DFT results

Task: estimate the r2SCAN+rVV10 with HSE06 band edges result for 1L-CH/1L-HfNBr (remark: unreliable, as it has next to no gap).
Answer: electron barrier from the lower sheet into the upper 3.14 eV

Q: What does r2SCAN+rVV10 with HSE06 band edges give for InSe on SnS2?
A: The electron barrier from the lower sheet into the upper is 0.838 eV.